Calculated properties

## DyScP2 (R-3m)
DFT-r2SCAN results
energy liberated by reaction with solid Al: 0.02 eV per Al atom
first-step mass gain due to Al uptake: 40.1 %